First-principles data

Mn6OF11 (space group C2, #5) was studied in r²SCAN+U, where its Curie Weiss temperature equals 75 K.